| compound | space group | functional | electrons' distance to the next band at their edge [eV] | holes' least distance to the next band, among the states near their edge [eV] | hole mass in the lightest direction [mₑ] | hole mass in the heaviest direction [mₑ] | distance from the holes' edge to the other spin's [eV] | holes' distance to the next band at their edge [eV] |
|---|---|---|---|---|---|---|---|---|
| CaIn2O4 | Fd-3m | r2SCAN+rVV10 | 3.51 | 0.00 | 3.26 | 3.26 | 0.00 | 0.00 |